- CaMg2PAs (space group P3m1): r²SCAN unit cell volume 112.0 Å³, number of formula units Z 1, volume per atom 22.39 Å³
- Cd₃Bi₂S₂Cl₈ (space group No. 12): r2SCAN+D4 volume of the unit cell (Z = 2) 782.4 Å³
- MgAu₅Al (space group No. 123): GGA-PBEsol unit-cell volume (Z = 1) 122.0 Å³, volume per atom 17.43 Å³
- ZrSn2S4Se2 (space group C2/m): HSE06+D3 volume of the conventional unit cell (18 atoms) 443.7 Å³
- 1T-palladium disulfide: rev-vdW-DF2 volume of the unit cell 51.39 Å³, number of formula units Z 1
- Lu₂CTe (space group No. 164): r2SCAN+rVV10 volume of the unit cell (4 atoms) 81.48 Å³
- Mg6LuSc (space group P-6m2): GGA-PBE (remark: doubtful: the cell isn't fully relaxed) volume of the unit cell (8 atoms) 192.3 Å³, volume per atom 24.03 Å³
- Mg₂CdZnO₄ (space group No. 12): CHGNet 0.3.0 (machine-learned potential) unit cell volume 525.1 Å³, number of atoms in the cell 48
- As₂Te₂Se (space group No. 11): r²SCAN conventional cell volume 287.9 Å³, number of formula units Z 2
- Cr2Zn (space group I4/mmm): r²SCAN unit cell volume (6 atoms) 81.96 Å³, volume per atom 13.66 Å³
- SrCa₂Cd (space group No. 99): r2SCAN+SOC conventional cell volume 153.2 Å³, number of formula units Z 1
- Y3Sb2Te (space group P-3m1): r2SCAN+SOC conventional cell volume (6 atoms) 178.7 Å³